Computed values

compound, symmetry, theory, remark, result
LiPt8P2, C2/m, DFT (r2SCAN), -, total magnetic moment 0.00 μB per formula unit
ScNiAs, F-43m, DFT (r2SCAN), -, total spin moment 0.00 μB per formula unit
KMgPuCl6, P-31c, r²SCAN+rVV10, -, magnetic moment per formula unit 5.00 μB
CoPd3Ag5Sn3, P3m1, DFT-PBE, another spin order may be lower, total magnetic moment 1.91 μB per formula unit
Zr8N5, P-4m2, r²SCAN+rVV10, -, total magnetic moment 0.00 μB per formula unit
TaWC2, R-3m, DFT (r2SCAN), -, net moment per formula unit 0.00 μB
ScS, P63/mmc, DFT (r2SCAN), -, total spin moment 0.00 μB per formula unit
NiMnO2F2, P2/c, r²SCAN+U, -, net magnetic moment 0.00 μB/formula unit
BeHCO, P3m1, optB86b-vdW, -, net magnetic moment 0.00 μB/formula unit
Ca2FeO3Cl2, C2/m, r²SCAN+U, -, net moment 0.00 μB/formula unit
PuRhHg, Cmcm, DFT (r2SCAN), -, net magnetic moment 0.00 μB per formula unit
rock-salt RbBr, Fm-3m, r²SCAN+rVV10, -, total spin moment 0.00 μB per formula unit
Ca2Fe5B4, Fmmm, DFT-PBE, -, total spin moment per formula unit 5.69 μB
Sc3Ti3Mn6Ge4Si2, P-62m, DFT (r2SCAN), -, net moment per formula unit 14.6 μB
Y3GaO, Cmcm, DFT (r2SCAN), -, total magnetic moment per formula unit 0.00 μB
Tc2FeB2, P4/mbm, DFT (r2SCAN), -, magnetic moment 0.00 μB/formula unit
Ag8Cd4TiSi3Te8Se8, C2, r²SCAN+rVV10, -, total magnetic moment 0.00 μB/formula unit
CeMn2Ge4O12, P4/nbm, r²SCAN+U, -, magnetic moment 0.00 μB/formula unit
Co2GeSi3, R-3m, DFT (r2SCAN), -, magnetic moment per formula unit 0.00 μB
VO2, Pmma, hybrid DFT (HSE06), -, net magnetic moment 1.00 μB/formula unit
IrTe2, C2/m, DFT (r2SCAN), -, magnetic moment 0.00 μB per formula unit
V2O5, Pnma, HSE06+D3, -, net magnetic moment 0.00 μB per formula unit
Tm7Ta8MoC16, P-1, DFT (r2SCAN), 4f moments left out, magnetic moment 0.00 μB per formula unit
BaHfAl, Pnma, DFT (r2SCAN), -, total magnetic moment per formula unit 0.9 μB
Pb2CuTeO6, I4/m, r²SCAN+rVV10, other calculations of this phase find no net moment, total magnetic moment per formula unit 1.0 μB
Mo8BrF47, I4mm, HSE06+D3, -, magnetic moment per formula unit 0.00 μB
MnFeAl2, Pmmm, DFT (r2SCAN), -, magnetic moment 0.00 μB per formula unit
FeNi3, I4/mmm, DFT-PBEsol, -, net moment per formula unit 4.50 μB
InGeAsSe, P-3m1, r²SCAN+rVV10, -, magnetic moment per formula unit 0.00 μB
Rb2ZnGeSe4, I-4, DFT (r2SCAN), -, magnetic moment 0.00 μB/formula unit
KNa2MnF6, P-1, r²SCAN+U, -, net moment per formula unit 0.00 μB
Ta3Ru4Cu2, I4/mmm, DFT (r2SCAN), -, total magnetic moment per formula unit 0.00 μB